Calculated properties

CuHgInTe₃ (No. 20), neutral V_Cu defect | r2SCAN | change in net spin moment caused by a single vacancy 0.00 μB
LaOCl on GeI2 | r2SCAN+rVV10 | binding energy per unit area 9.79 meV/Å² | interlayer distance d 3.54 angstrom | interface dipole Δ -0.0139 eV
TiFeCuGa (No. 216) | r2SCAN | absorptive part of the interband relative permittivity at 3 eV 17 | absorptive part of the interband relative permittivity at 5 eV 9.9
BaZn(BO₃)F (No. 174), electron transport | r2SCAN + SOC | Seebeck coefficient S at T = 300 K and doping concentration 1e+18 cm⁻³ -405 uV/K | Seebeck coefficient S at T = 300 K and doping concentration 1e+19 cm⁻³ -214 uV/K | Seebeck coefficient S at T = 300 K and doping concentration 1e+20 cm⁻³ -69 uV/K
BaMgAuAg (No. 160) | MACE-MPA-0 (machine-learned potential) (remark: without LO-TO splitting) | highest phonon wavenumber at q = 0 (without LO–TO splitting) 220 cm-1
beta-NaFeO2-type lithium gallium selenide | r2SCAN | cV(298 K) 0.388 J g⁻¹ K⁻¹
Mg₂TaN₃ (No. 12), Al_Mg defect, Wyckoff position 2d (0, 0.5, 0.5), growth conditions most favorable for the defect | r2SCAN with HSE06 band edges | ΔEf(q = +1) with the Fermi energy at the VBM -1.04 eV | ΔEf(q = 0) with the Fermi energy at the VBM 1.09 eV
LaNd₂SnO (No. 123), +2% equibiaxial strain in (001) | PBEsol | cell parameter a 4.956 angstrom | c-axis lattice parameter 4.936 angstrom | crystallographic density Dx 7.699 g/cc | average nearest-neighbor distance ⟨dNN⟩ 2.678 angstrom | shortest O–neighbor distance in the first coordination shell 2.468 angstrom | longest center-to-vertex distance in the O coordination polyhedron 2.478 angstrom
cadmium diarsenide (No. 98) | r2SCAN | volume per atom 25.4 Å3/atom
Ba₂LaTaO₆ (No. 12), hole carriers | r2SCAN + SOC | maximum power factor per unit relaxation time (PF/τ) at 300 K 25 ×10¹⁰ W/(m K² s) | maximum power factor per unit relaxation time (PF/τ) at 600 K 38 ×10¹⁰ W/(m K² s) | maximum power factor per unit relaxation time (PF/τ) at 900 K 44 ×10¹⁰ W/(m K² s)
Sr5CaMg6 (Immm) | r2SCAN | absorptive part of the interband relative permittivity at 3 eV 4.6 | absorptive part of the interband relative permittivity at 5 eV 1.5
Ge₂HfN₄ (No. 160) | r2SCAN | E_f -0.49 eV atom⁻¹
BaRhAuP (No. 129) | r2SCAN | absorptive part of the interband relative permittivity at 0.5 eV 41 | absorptive part of the interband relative permittivity at 0.75 eV 34 | absorptive part of the interband relative permittivity at 1 eV 22 | absorptive part of the interband relative permittivity at 1.25 eV 26 | absorptive part of the interband relative permittivity at 1.5 eV 16 | absorptive part of the interband relative permittivity at 2 eV 8.9
VO2 (P4/ncc), (001) surface, ending in VO2 over VO2 | r2SCAN+U | offset of occupied surface levels above the VB edge 0.27 eV | directionally averaged tensile surface stress 2.2 N/m
Cu₃Au₈Zn₂ (No. 65) | r2SCAN | density of states at the Fermi level 0.25 per eV per atom
MgAl2O4 spinel (Fd-3m), Li on Mg's site, in the growth that favours it most | r2SCAN with HSE06 band edges (remark: further charges may be stable) | formation energy with the Fermi level at midgap -0.03 eV